Calculated properties

Q: What does GW (G0W0@PBE) give for trigonal ordered In$_{0.25}$Al$_{0.75}$N (P3m1)?
A: The calculated band gap is 2.59 eV.

Task: estimate the r2SCAN+U result for triclinic Fe$_{2}$OF$_{4}$ (P$\bar{1}$).
Answer: maximum local magnetic moment 3.99 Bohr magnetons, net magnetization 0.00 T and energetic preference for ferromagnetism over the lowest-lying alternative ordering -179 meV per magnetic atom

Task: estimate the PBE+D3(BJ) result for an isolated sheet of monoclinic Bi$_{3}$SbTe$_{6}$ (Cm) (2 layers).
Answer: energy of cleavage 0.48 J/m²

Q: What does derived from the RPA on formation and cohesion (on PBEsol's orbitals) give for cubic NiAl (P2$_{1}$3)?
A: The −ΔH$_{f}$ per unit mass (RPA) is 1.265 kJ/g.

Q: What does DFT (PBE) give for hexagonal GdAl$_{3}$O$_{6}$ (P6$_{3}$/m)?
A: The bulk modulus B$_{0}$ is 179 GPa.

Task: estimate the TPSS result for monoclinic InAu$_{7}$O$_{4}$ (C2/m) (+3% biaxial strain in the (100) plane).
Answer: elastic strain energy 1.696 meV per atom and direction-averaged in-plane stress σ$_{ip}$ (positive for tension) 0.494 GPa

Task: estimate the r2SCAN+rVV10 result for triclinic Cs$_{3}$SbS$_{2}$F$_{4}$ (P$\bar{1}$).
Answer: formation energy per atom -2.16 eV per atom

Q: What does r2SCAN meta-GGA give for rhombohedral HfOS (R$\bar{3}$m)?
A: The V/N is 17.1 Å3/atom.